Simulation summary

1. Pd3Cd3Al2 (Pmm2): GGA-PBE unit-cell volume (Z = 1) 138.1 Å³, volume per atom 17.27 Å³